First-principles data

Q: What does r²SCAN give for Cd4S2SeTe [Cm, No. 8]?
A: The unit cell volume is 457.3 Å³ and the number of formula units Z is 2.

Q: What does r²SCAN give for PaAgO3 [R-3c, No. 167]?
A: The unit cell volume (hexagonal axes, Z = 6) is 444.6 Å³.

Q: What does LDA+U give for MgPbC2O6 [R-3, No. 148]?
A: The cell volume V (hexagonal axes) is 331.7 Å³ and the number of formula units Z is 3.

Task: estimate the PET-MAD-S 1.6 (machine-learned potential) result for MgSbF5 [Immm].
Answer: unit-cell volume (Z = 2) 201.0 Å³

Q: What does r²SCAN give for BaIr2In3 [Cmcm]?
A: The cell volume V is 565.7 Å³ and the number of atoms in the cell is 24.

Q: What does GFN1-xTB (tight binding) give for GeC [R-3m]?
A: The unit cell volume (hexagonal axes, Z = 6) is 155.1 Å³ and the volume per atom is 12.92 Å³.

Task: estimate the r²SCAN result for ScPd2Te3 [P-3m1, No. 164].
Answer: unit cell volume (12 atoms) 294.0 Å³ and volume per atom 24.50 Å³

Q: What does GGA-PBE give for AlB2-type VB2?
A: The unit-cell volume is 23.65 Å³ and the number of formula units Z is 1.

Q: What does r2SCAN+U give for V2In2O7 [Pnma, No. 62]?
A: The cell volume is 479.2 Å³, the number of atoms in the cell is 44 and the volume per atom is 10.89 Å³.

Q: What does GGA-PBEsol give for AlGaIn4Sb6 [Cm, No. 8]?
A: The unit cell volume (Z = 2) is 784.6 Å³.

Task: estimate the r2SCAN+U result for CaZr(BO3)2 [R-3].
Answer: conventional cell volume (hexagonal axes) 340.5 Å³, number of formula units Z 3 and volume per atom 11.35 Å³

Task: estimate the MS2 result for CuSe3Br [Pmna].
Answer: volume of the unit cell (Z = 4) 522.4 Å³ and volume per atom 26.12 Å³